First-principles data

formula  symmetry  method  result
tetragonal Cu₂CdO₄  No. 88  GW (G₀W₀@r2SCAN)  quasiparticle weight at valence top 0.67; quasiparticle weight at conduction bottom 0.67
layered perovskite La₂Ag₂Ti₃O₁₀  -  GW (G₀W₀@r2SCAN)  quasiparticle weight at valence top 0.75; quasiparticle weight at conduction bottom 0.81
orthorhombic Tl₂AlF₅  No. 63  GW (G₀W₀@r2SCAN)  quasiparticle weight at valence top 0.82; quasiparticle weight at conduction bottom 0.87; computed band gap with spin-orbit coupling 6.79 eV
cubic Cu₆SnWSe₈  No. 216  GW (G₀W₀@r2SCAN)  quasiparticle weight at valence top 0.67; quasiparticle weight at conduction bottom 0.72